Calculated properties

monoclinic FeO8P2Ti (space group P2_1/m)
functional: r2SCAN+U
Weiss constant θ: -11 K